Task: estimate the DFT-r2SCAN result for TaVPdAu (space group P4mm).
Answer: (ρλ)_max (worst transport axis) 57.4 ×10⁻¹⁶ Ω m²

Q: What does DFT-r2SCAN give for BLaNi₃ (space group Imma)?
A: The La 5d contribution to N(E_F) in states per eV per La atom is 0.56, the La 4f contribution to N(E_F) in states per eV per La atom is 0.051, the Ni 3d contribution to N(E_F) in states per eV per Ni atom is 0.39 and the B 2p contribution to N(E_F) in states per eV per B atom is 0.44.

Task: estimate the DFT-r2SCAN result for Mg6AuZn5 (space group P2/m).
Answer: interband contribution to ε_2 at 0.5 eV 75, interband contribution to ε_2 at 0.75 eV 69, interband contribution to ε_2 at 1 eV 81, interband contribution to ε_2 at 1.25 eV 48, interband contribution to ε_2 at 1.5 eV 24 and interband contribution to ε_2 at 2 eV 8.3

Task: estimate the r2SCAN+rVV10 result for HgZnTe2 (space group Pmn21) (at 300 K).
Answer: frequency ω at which the normalized cumulative κ_L reaches 50% 18 1/cm and frequency ω at which the normalized cumulative κ_L reaches 90% 76 1/cm